Calculated properties

Formula  Symmetry  Method  Remark  Maximum zone-center phonon frequency (no LO-TO splitting) [cm⁻¹]
AuZnGe  F-43m  DFT (PBEsol)  without LO-TO splitting  157